DFT results

At the r²SCAN+rVV10 level, the Rh (110)–monolayer WSe2 interface shows an unrelaxed work of separation W_sep of 1.36 J m⁻², an interface distance d of 2.29 angstrom and a WF of the contact of 4.54 eV.
According to r²SCAN+rVV10, the Tl (10-10)–monolayer PtS2 interface has an unrelaxed work of separation W_sep of 0.565 J m⁻², an interface distance d of 2.64 angstrom, a WF of the contact of 3.66 eV and a ΔE_vac on adding the sheet of 1.29 eV.